Simulation summary

| Formula | Space group | Functional | Result |
|---|---|---|---|
| Pd8GaAl2 | C2/m | r²SCAN | number of electrons in occupied 4d states per Pd atom 9.4; occupied Pd 4d band center relative to the Fermi level -3.00 eV; number of electrons in occupied 4s states per Ga atom 1.2; occupied Ga 4s band center relative to the Fermi level -6.92 eV; number of electrons in occupied 4p states per Ga atom 2.0; occupied Ga 4p band center relative to the Fermi level -3.68 eV |
| monoclinic Li4ZnMnO6 | C2, No. 5 | r2SCAN+U | energy above the ground-state hull 96 meV atom⁻¹; ρ_calc 3.97 g/cc |
| monoclinic WO(SO4)2 | P21/c, No. 14 | r2SCAN+rVV10 and r2SCAN | frequency ω of the strongest infrared-active mode 1376 1/cm; infrared intensity IIR of the strongest IR-active phonon 831 km/mol; ΣI_IR 7353 km/mol; max. polar LO freq. 1436 1/cm |
| monoclinic Rh3Sb2Te2 | P21/c, No. 14 | r²SCAN | volume 21.7 Å³/atom |